First-principles data

Hf2B (space group No. 164); r²SCAN; magnetic moment per formula unit: 0.00 μB
OsB (space group P-6m2); r²SCAN; magnetic moment per formula unit: 0.00 μB
WBSe3 (space group P-3m1); r2SCAN+rVV10; magnetic moment per formula unit: 0.00 μB
WO2I2 (space group No. 44); r²SCAN; magnetic moment per formula unit: 0.00 μB